Formula & Space group & Method & Result \\
\hline
Ga7P5Sb2 & R3m & HISS & unit cell volume (hexagonal axes, 42 atoms) 932.8 Å³; volume per atom 22.21 Å³ \\
Co2CuAl & Fmmm & EAM (force field) & unit-cell volume (Z = 4) 200.6 Å³ \\
TiRuPtGa & I$\bar{4}$m2 & DFT (r2SCAN) & unit cell volume (8 atoms) 115.2 Å³; volume per atom 14.40 Å³ \\
CsK$_2$Ag$_3$Sb$_2$ & R$\bar{3}$m & DFT-PBEsol & volume of the unit cell (hexagonal axes, Z = 3) 751.9 Å³; volume per atom 31.33 Å³ \\
ferroelectric LiTaO3 & R3c & MACE-MPA-0 (machine-learned potential) & volume of the unit cell (hexagonal axes) 326.0 Å³; number of formula units Z 6; volume per atom 10.87 Å³ \\
In$_5$Ga$_3$ & Pmmm & DFT-PBEsol & unit cell volume 181.5 Å³; number of formula units Z 1 \\
LiAc$_2$PdO$_6$ & P2$_1$/c & DFT (r2SCAN) & volume of the conventional unit cell 251.6 Å³; number of formula units Z 2 \\
Cr$_9$Si$_2$O$_{15}$(CH$_3$)$_2$(BO$_3$) & P$\bar{1}$ & r2SCAN+U+rVV10 & unit cell volume 877.8 Å³; number of formula units Z 2; volume per atom 11.55 Å³ \\
indium metal (In) & Cmce & DFT (LDA) & unit cell volume (8 atoms) 219.1 Å³; volume per atom 27.39 Å³ \\
Ti6SnSb & Pm-3 & DFT (r2SCAN) & unit-cell volume 144.7 Å³; number of formula units Z 1 \\
Cu2FeSnS4 & I-42m & DFT (r2SCAN) & conventional cell volume (16 atoms) 315.4 Å³ \\
Zn$_8$AlGa & C2/m & DFT (r2SCAN) & volume of the conventional unit cell 296.5 Å³; number of formula units Z 2 \\
EuAg$_5$ & P6/mmm & DFT (r2SCAN) & cell volume 127.3 Å³; number of atoms in the cell 6 \\
BaFe$_2$O$_2$Se$_2$ & C2/m & DFT (r2SCAN) & cell volume V (Z = 2) 315.4 Å³ \\
cubic Laves phase LuAl2 & Fd-3m & DFT (r2SCAN) & conventional cell volume 456.9 Å³; number of atoms in the cell 24 \\
D03 triiron silicide & - & r2SCAN+rVV10 & unit-cell volume 176.0 Å³; number of atoms in the cell 16 \\
cubic barium zirconium oxide & Pm$\bar{3}$m & DFT-PBE & unit cell volume 75.54 Å³; number of formula units Z 1 \\
Na$_4$FePtO$_6$ & C2 & r2SCAN+U & volume of the unit cell (Z = 2) 265.7 Å³ \\
Tl$_3$YAc$_2$S$_6$ & C2/m & r2SCAN+rVV10 & cell volume V 698.4 Å³; number of formula units Z 2 \\
kotoite-type trinickel diborate & - & DFT (LDA) & volume of the unit cell (22 atoms) 187.2 Å³; volume per atom 8.510 Å³ \\
In$_3$Ga$_3$AlP$_7$ & R3m & DFT-PBE & volume of the unit cell (hexagonal axes) 974.2 Å³; number of formula units Z 3 \\
Hg$_3$Ga$_4$Se$_9$ & C2 & r2SCAN+rVV10 & unit cell volume (Z = 2) 820.8 Å³; volume per atom 25.65 Å³ \\
CsAgCuVTe$_4$ & Pna2$_1$ & r2SCAN+rVV10 & unit cell volume 1029 Å³; number of atoms in the cell 32 \\
Mg$_7$ZnSb$_8$F$_{40}$ & P1 & DFT (r2SCAN) & volume of the unit cell 768.9 Å³; number of formula units Z 1 \\
InI3 & R-3 & r2SCAN+rVV10 & unit-cell volume (hexagonal axes) 935.3 Å³; number of formula units Z 6; volume per atom 38.97 Å³ \\
VPtGe & P2$_1$/m & hybrid DFT (HSE06) & unit cell volume (Z = 2) 85.80 Å³ \\
InBP$_2$ & R3m & PET-MAD-S 1.6 (machine-learned potential) & unit-cell volume (hexagonal axes) 434.3 Å³; number of atoms in the cell 24 \\
CePO4 & P21/c & PBE+D3 & volume of the unit cell (Z = 4) 302.4 Å³ \\
Cd$_3$HgSeS$_2$Te & Cm & DFT (LDA) & volume of the unit cell (16 atoms) 426.2 Å³; volume per atom 26.64 Å³ \\
Hf$_4$InBi$_2$N$_2$ & P6$_3$/mmc & DFT (r2SCAN) & volume of the conventional unit cell 350.3 Å³; number of formula units Z 2 \\
Pb$_2$SbI & P4/mmm & PET-MAD-S 1.6 (machine-learned potential) & cell volume (4 atoms) 140.9 Å³; volume per atom 35.22 Å³ \\
Ca$_6$Ag$_3$Ge$_5$ & Cm & DFT (r2SCAN) & unit cell volume (28 atoms) 663.9 Å³ \\